{"compound": "Ti2Co3Pt3", "space_group": "R-3m", "method": "PBEsol+DMFT", "electronic specific heat coefficient [mJ/(mol K²)]": 27.056}
{"compound": "intermetallic CoNi2Ga", "space_group": "#123", "system": "(001) plane strained biaxially by -1%", "method": "PBEsol+DMFT", "electronic specific heat coefficient [mJ/(mol K²)]": 66.12}
{"compound": "calcium cobalt antimonide (CaCoSb2)", "space_group": "#129", "system": "(101) surface plane, 7.8 Å thick film", "method": "PBEsol+DMFT", "electronic specific heat coefficient [mJ/(mol K²)]": 15.020}
{"compound": "intermetallic Nb2WMo6", "space_group": "#12", "method": "PBEsol+DMFT", "electronic specific heat coefficient [mJ/(mol K²)]": 12.141}